Simulation summary

Within DFT-PBEsol, the Ni-Al compound Ni3Al4 in C2/m is found to have a unit cell volume of 196.4 Å³ and a number of atoms in the cell of 14. C12H8N4O9 in P-1 was studied in r2SCAN+rVV10, where its unit cell volume equals 648.1 Å³ and its number of atoms in the cell equals 66. RhAs3 (rhodium arsenide) in Im-3 was studied in revTPSS, where its unit cell volume equals 608.0 Å³, its number of formula units Z equals 8 and its volume per atom equals 19.00 Å³. Pt2ZrS2Se4 in P3m1 was studied in rVV10, where its unit cell volume equals 202.4 Å³ and its number of formula units Z equals 1.